A neutral vacancy on the zinc sublattice (VZn) (next to 4 Ni, 9 Zn and 1 Zr) in ZrNi5Zn7 (C2) (26-atom cell, chemical potentials of the pure elements) was studied in r²SCAN, where its formation energy equals 1.41 eV.
Within r²SCAN, a neutral W vacancy in Lu6WO12 (R-3) (W-rich) is found to have a formation energy of 15.81 eV.
Within HSE06, a neutral vacancy on the silicon sublattice (VSi) in TaTi5C4Si2 (P-3m1) (48-atom cell, chemical potentials of the pure elements) (remark: doubtful: it includes the strain energy of another functional's geometry) is found to have a formation energy of 2.25 eV.